First-principles data

Task: estimate the r²SCAN result for RbGeClF3 (Cm).
Answer: net magnetization 0.00 Bohr magnetons per atom

Q: What does GGA-PBE give for ScCoO3 (P4mm) (at 3 GPa)?
A: The net magnetization is 0.39 Bohr magnetons per atom.

Task: estimate the r²SCAN result for OsTa2 (I4/mmm).
Answer: net magnetization 0.00 Bohr magnetons per atom

Q: What does r²SCAN give for RbCdCO3F (P-6m2)?
A: The net magnetization is 0.00 Bohr magnetons per atom.

Task: estimate the r²SCAN result for VSr3HO4 (Pmmm).
Answer: net magnetization 0.00 Bohr magnetons per atom

Task: estimate the r²SCAN result for Be6Rh (P-6m2).
Answer: net magnetization 0.00 Bohr magnetons per atom

Task: estimate the HSEsol result for LiMg2AlTe4 (Pmn21).
Answer: net magnetization 0.00 Bohr magnetons per atom

Task: estimate the r2SCAN+U+rVV10 result for Mo2WOs2Cl15 (R32) (remark: the magnetic order is undecided).
Answer: net magnetization 0.15 Bohr magnetons per atom

Q: What does r²SCAN give for BeHf2Si (P21/m)?
A: The net magnetization is 0.00 Bohr magnetons per atom.

Task: estimate the r2SCAN+rVV10 result for ordered SiNI0.5Cl0.5 (P21).
Answer: net magnetization 0.00 Bohr magnetons per atom

Q: What does r2SCAN+rVV10 give for PdPbTe (P213)?
A: The net magnetization is 0.00 Bohr magnetons per atom.

Task: estimate the r2SCAN+rVV10 result for PbAu2Sb (P-6m2).
Answer: net magnetization 0.00 Bohr magnetons per atom

Q: What does r²SCAN give for K2P2S6 (Immm)?
A: The net magnetization is 0.00 Bohr magnetons per atom.

Task: estimate the rev-vdW-DF2 result for Zr2ONI2 (Pmm2).
Answer: net magnetization 0.00 Bohr magnetons per atom

Task: estimate the r²SCAN result for Ru2SiTe4 (Fd-3m).
Answer: net magnetization 0.00 Bohr magnetons per atom

Task: estimate the GGA-PBE result for RhLaS (P213).
Answer: net magnetization 0.00 Bohr magnetons per atom